First-principles data

Q: What does AFQMC on the volume (with the RPA's size correction) give for Sr3PN (Pm-3m)?
A: The bulk modulus from auxiliary-field quantum Monte Carlo is 55.4 GPa, the AFQMC equilibrium volume is 25.62 A^3/atom and the relative AFQMC correction to the equilibrium volume is 0.7 %.